## calcite-type InBO3 (R-3c)
r²SCAN results
shear modulus (Hill average): 77.13 GPa
Young's modulus (Hill average): 201.6 GPa
elastic constant C11: 336.8 GPa
elastic constant C12: 143.3 GPa
elastic constant C13: 118.6 GPa
elastic constant C33: 198.1 GPa

## ordered CdS0.4Se0.2Te0.4 (Cm)
Stillinger-Weber (force field) results
shear modulus (Hill average): 27.49 GPa
Young's modulus (Hill average): 69.81 GPa
Poisson's ratio (Hill average): 0.270
longitudinal speed of sound in a polycrystal: 3.967 km/s
transverse speed of sound in a polycrystal: 2.228 km/s
elastic Debye temperature: 240.8 K

## ordered Mg0.5Zn0.5In2O4 (F-43m)
GGA-PBEsol results
shear modulus (Hill average): 59.51 GPa
Young's modulus (Hill average): 157.1 GPa
elastic constant C11: 206.1 GPa
elastic constant C12: 114.6 GPa
elastic constant C44: 70.93 GPa

## BaMgCO3F2 (P6_3/m)
SevenNet-0 (machine-learned potential) results
shear modulus (Hill average): 22.59 GPa
Young's modulus (Hill average): 59.48 GPa
elastic constant C11: 97.39 GPa
elastic constant C12: 62.33 GPa
elastic constant C13: 29.80 GPa
elastic constant C33: 69.14 GPa

## Nb4C2PS (P-6m2)
SevenNet-l3i5 (machine-learned potential) results
shear modulus (Hill average): 68.03 GPa
Young's modulus (Hill average): 180.6 GPa
elastic constant C11: 253.8 GPa
elastic constant C12: 114.7 GPa
elastic constant C13: 144.1 GPa
elastic constant C33: 257.9 GPa

## Ra3SrCa2Se3Te3 (Cm)
PET-MAD-S 1.6 (machine-learned potential) results
shear modulus (Hill average): 18.15 GPa
Young's modulus (Hill average): 46.51 GPa
highest zone-centre vibration of the computed cell: 173.4 cm⁻¹
energy of mixing from RaSrSeTe and RaCaSeTe in the R3m structure: 1.895 meV/atom
Poisson's ratio (Hill average): 0.281
longitudinal speed of sound in a polycrystal: 3.298 km/s

## Ba3P2 (P-3m1)
GGA-PBEsol results
shear modulus (Hill average): 16.25 GPa
Young's modulus (Hill average): 42.48 GPa
elastic constant C11: 62.55 GPa
elastic constant C12: 33.83 GPa
elastic constant C13: 23.55 GPa
elastic constant C33: 48.66 GPa

## Ir4Ni (R-3m)
PET-OMat-S (machine-learned potential) results
shear modulus (Hill average): 179.4 GPa
Young's modulus (Hill average): 449.2 GPa
elastic constant C11: 580.2 GPa
elastic constant C12: 180.9 GPa
elastic constant C13: 160.0 GPa
elastic constant C33: 559.1 GPa

## SrEu4Mg (P4/mmm), constrained to the SrCa4Mg lattice
MACE-MPA-0 (machine-learned potential) results
shear modulus (Hill average): 11.93 GPa
Young's modulus (Hill average): 29.15 GPa
elastic constant C11: 34.00 GPa
elastic constant C12: 6.32 GPa
elastic constant C13: 13.97 GPa
elastic constant C33: 21.35 GPa

## ScIn3S6 (P21/m)
PET-OMat-S (machine-learned potential) results
shear modulus (Hill average): 23.25 GPa
Young's modulus (Hill average): 61.41 GPa
Poisson's ratio (Hill average): 0.321
longitudinal speed of sound in a polycrystal: 4.431 km/s
transverse speed of sound in a polycrystal: 2.276 km/s
elastic Debye temperature: 272.8 K

## TaV2Mn (Immm)
MACE-MPA-0 (machine-learned potential) results
shear modulus (Hill average): 65.95 GPa
Young's modulus (Hill average): 178.6 GPa
Poisson's ratio (Hill average): 0.354
longitudinal speed of sound in a polycrystal: 5.378 km/s
transverse speed of sound in a polycrystal: 2.556 km/s
elastic Debye temperature: 356.1 K

## CuInCl4 (I-4)
GGA-PBEsol results
shear modulus (Hill average): 4.29 GPa
Young's modulus (Hill average): 10.10 GPa
elastic constant C11: 7.72 GPa
elastic constant C12: 0.98 GPa
elastic constant C13: 5.92 GPa

## Ba2SrMgTe4 (P2/m)
PET-OMat-S (machine-learned potential) results
shear modulus (Hill average): 16.86 GPa
Young's modulus (Hill average): 43.17 GPa
Poisson's ratio (Hill average): 0.280
longitudinal speed of sound in a polycrystal: 3.368 km/s
transverse speed of sound in a polycrystal: 1.861 km/s
elastic Debye temperature: 183.2 K

## WSe3 (Im-3)
PET-OMAD-S (machine-learned potential) results
shear modulus (Hill average): 43.41 GPa
Young's modulus (Hill average): 109.5 GPa
elastic constant C11: 129.8 GPa
elastic constant C12: 49.57 GPa
elastic constant C44: 45.78 GPa
Poisson's ratio (Hill average): 0.261

## Ga6N5P (P31m)
PET-MAD-S 1.6+D3(BJ) (machine-learned potential) results
shear modulus (Hill average): 92.50 GPa
Young's modulus (Hill average): 234.3 GPa
elastic constant C11: 302.5 GPa
elastic constant C12: 110.9 GPa
elastic constant C13: 86.47 GPa
elastic constant C33: 331.4 GPa

## Ac2SeH4 (R-3m), constrained to the Ac2SH4 lattice
GGA-PBEsol results
shear modulus (Hill average): 39.22 GPa
Young's modulus (Hill average): 101.0 GPa
elastic constant C11: 150.6 GPa
elastic constant C12: 54.69 GPa
elastic constant C13: 42.43 GPa